Simulation summary

| compound | symmetry | system | observed | functional | remark | result |
|---|---|---|---|---|---|---|
| powellite (calcium molybdenum oxide) | - | - | C33 126.5 GPa (tetragonal, single crystal, 298 K), C44 36.9 GPa (tetragonal 4/m, single crystal), C66 45.58 GPa (tetragonal, single crystal, 298 K) | revTPSS | - | c33 123 GPa; c44 33.0 GPa; c66 40.8 GPa |
| BaZn₂F₇ | P2₁/c | - | - | hybrid DFT (HSE06) | - | calculated bandgap 0.21 eV |
| CsLa₂AgSe₄ | Cmcm | - | - | r2SCAN+rVV10 | - | m_e* along a 0.43 m_0; effective electron mass in the b direction 1.2 m_0; electron effective mass along [001] 3.0 m_0 |
| TiO₂ (101) [I4₁/amd]/cubic InP (110) interface | - | - | - | r2SCAN+rVV10 with HSE06 band edges | - | VBO (TiO₂ relative to InP) -1.82 eV; CBO (TiO₂ relative to InP) 0.387 eV |
| Ti2RuIr | Fm-3m | - | - | DFT (r2SCAN) | - | volume-normalised absorption cross-section of a small spherical particle in water over 400–700 nm 7.3 μm²/μm³; volume-normalised absorption cross-section of a small spherical particle in water over 700–1350 nm 5.1 μm²/μm³ |
| monoclinic GaAlO₃ | C2/m | - | - | DFT (r2SCAN) | - | linear pressure coefficient of E_g 40.5 meV/GPa; calculated dE_g/d ln V -7.80 eV; calculated direct band gap deformation potential ∂E_g,dir/∂ln V -7.54 eV; bulk modulus 192 GPa |
| La6RhGe2 | P-62m | - | - | DFT (r2SCAN) | - | V_zz at the Rh nucleus 6.00 ×10²¹ V/m²; EFG asymmetry parameter η at the Rh site 0.00; V_zz at the Ge nucleus -0.58 ×10²¹ V/m²; EFG asymmetry parameter η at the Ge site 0.00; magnitude of the Ge quadrupole coupling constant 2.74 MHz; max. NQR freq. (Ge) 0.457 MHz |
| NaMg₄Ag₅ | P4/mmm | - | - | DFT (r2SCAN) | - | incompressibility 53 GPa |
| ScZr2Nb5Cu4 | P4/mmm | spin-orbit: if heavy | - | isotropic Eliashberg theory in r2SCAN | - | superconducting critical temperature T_c from the isotropic Eliashberg equations 8.7 K |
| rhombohedral RbHoO₂ (101̄4)/orthorhombic SrGd₂O₄ (101) interface, coincidence cell 2 | - | - | - | r2SCAN+rVV10 | - | ideal work of separation (W_sep) 1.35 J m⁻²; shortest film–substrate distance 2.25 angstrom; interface dipole Δ -0.760 eV |
| BaSr₂Ti₂O₇ | I4/mmm | holes | - | HSE06 with spin–orbit coupling | - | 300 K Seebeck coefficient when doped to 1e+18 carriers per cubic centimeter 608 μV K⁻¹; 300 K Seebeck coefficient when doped to 1e+19 carriers per cubic centimeter 410 μV K⁻¹; 300 K Seebeck coefficient when doped to 1e+20 carriers per cubic centimeter 223 μV K⁻¹; 300 K Seebeck coefficient when doped to 1e+21 carriers per cubic centimeter 110 μV K⁻¹ |
| CaCd₂P₂ | P3̄m1 | - | - | DFT (r2SCAN) | - | V_zz at the Ca nucleus 0.46 ×10²¹ V/m²; EFG asymmetry parameter η at the Ca site 0.00; magnitude of the Ca quadrupole coupling constant 0.455 MHz; max. NQR freq. (Ca) 0.098 MHz; V_zz at the Cd nucleus 3.95 ×10²¹ V/m²; EFG asymmetry parameter η at the Cd site 0.00 |
| stannite Cu₂HgSiTe₄ | - | holes | - | r2SCAN with spin–orbit coupling | The undoped crystal's own electrons and holes change the coefficient by 10 μV/K or more up to 10¹⁸ per cm³ at 300 K, up to 10¹⁹ at 600 K and up to 10²⁰ at 900 K, and the second set's often at heavier doping and lower temperature too. Those values, of which some even have their sign reversed, hang on the gap, and on giving electrons and holes the same relaxation time. r2SCAN usually makes a gap too narrow. HSE06 gives these bands a gap of 0.65 eV | 300 K Seebeck coefficient when doped to 1e+18 carriers per cubic centimeter 256 μV K⁻¹; 300 K Seebeck coefficient when doped to 1e+19 carriers per cubic centimeter 236 μV K⁻¹; 300 K Seebeck coefficient when doped to 1e+20 carriers per cubic centimeter 89 μV K⁻¹; 300 K Seebeck coefficient when doped to 1e+21 carriers per cubic centimeter 34 μV K⁻¹ |
| TaCoGe | P4/nmm | +1.5% uniaxial strain along [001] | - | DFT (r2SCAN) | without LO-TO splitting | highest Γ-point phonon frequency 325 cm⁻¹ |
| amorphous 48.5ZnO·17In₂O₃·30.3SnO₂·4.2Ga₂O₃ | - | - | - | r2SCAN+rVV10 | a learned potential made the glass | harmonic c_V at 500 K 0.474 J/(g K); harmonic c_V at 600 K 0.488 J/(g K) |
| Nb2VO5 | C2/m | - | - | r2SCAN+U | - | formation energy per atom -2.65 eV atom⁻¹ |
| CaTi₂O₅ | Pbam | lithium substitutional on calcium (LiCa) | - | r2SCAN with HSE06 band edges | further charges may be stable | ZPL energy for electron capture by the 0 charge state 3.20 eV; reorganization energy for electron capture by the q = 0 defect 1.58 eV; average phonon energy for electron capture in charge state 0 64 meV; lower-bound estimate of the Huang–Rhys parameter S for electron trapping in charge state 0 24.8; classical barrier for nonradiative electron capture in the 0 charge state 0.41 eV; emission peak energy for radiative electron capture in charge state 0 1.62 eV |
| PbSi₇C₃Ge₅ | R3m | - | - | PET-MAD-S 1.6 (machine-learned potential) | - | formation energy per atom 0.38 eV atom⁻¹ |
| Au₅Sn | C2 | - | Au5Sn (ζ′, hcp, R32): formation enthalpy -34.8 kJ/mol | DFT (r2SCAN) | - | formation energy per atom -0.01 eV atom⁻¹ |
| InSe on GeBi2Te4 | - | - | - | r2SCAN+rVV10 | - | binding energy E_b 12.85 meV/Å^2; interlayer distance 3.588 angstrom |
| Ca₂YCu₄Ge₄ | Immm | - | - | DFT (r2SCAN) | - | 4p-projected electron count per Ge site in the occupied bands 3.6; Ge 4p-band center vs. E_F (occupied states) -2.45 eV |
| Pt2CuB | Cmcm | - | - | DFT (r2SCAN) | - | C44 64.7 GPa; C55 74.5 GPa; C66 117 GPa |
| samarium(III) iodate (Sm(IO₃)₃) | P2₁/c | - | Sm(IO3)3 (phase not stated): density 5.58 g/cm³ (calculated X-ray density), formation enthalpy -1381 kJ/mol (298 K) | DFT (r2SCAN) | 4f levels left out | E_hull 6 meV atom⁻¹; ρ 5.44 g/cm3; ΔH_f (incl. SOC) -1.038 eV atom⁻¹ |
| Ag₃AsSe₃ | R3c | - | - | DFT (r2SCAN) | - | highest frozen-ion linear electro-optic coefficient 2.12 pm/V |
| C8H20N2O2Sn | Aea2 | - | - | r2SCAN+rVV10 shifted to the HSE06 gap | - | direct absorption onset at α = 1 μm⁻¹ 4.88 eV; calculated offset of the absorption onset above the band gap 0.27 eV; direct absorption onset at α = 10 μm⁻¹ 4.92 eV; absorption coefficient at 589 nm from direct transitions 0.00 per μm; photovoltaic efficiency limit of a 0.5 μm film from direct optical transitions 0.0 % |
| Ba₂SrGe₁₂O₂₇ | C2 | - | - | DFT (r2SCAN) | - | magnitude of the Sr quadrupole coupling constant 59.0 MHz; max. NQR freq. (Sr) 9.46 MHz |
| LaPdPt₂ | P4/mmm | - | - | DFT (r2SCAN) | - | CIE L* 78; redness (a*) -2; colour coordinate b* 2; CIELAB chroma C* 3 |
| Cs₂NpSnS₄ | P2/m | - | - | r2SCAN+rVV10 | - | hole mass 5° off the a-axis 0.38 m_0; hole mass along the b-axis 0.92 m_0; hole effective mass at 5 degrees from the direction perpendicular to the ab plane 2.1 m_0 |
| Hf3BN2 | Immm | - | - | DFT (r2SCAN) | - | atomic volume 12.3 Å³ per atom |
| Sb4S3 | R-3m | - | - | r2SCAN+rVV10 | - | formation energy per atom -0.19 eV atom⁻¹ |
| Li₂MoO₃(TeO₃) | P2₁/c | - | - | DFT (r2SCAN) | - | average Li Bader charge 0.91 e; average Mo Bader charge 2.79 e; average Te Bader charge 2.39 e; average O Bader charge -1.17 e |
| WPd₄Cu | Pmmm | - | - | DFT (r2SCAN) | - | real dielectric function ε_1(633 nm) -4.3; Im(ε) at 633 nm 30 |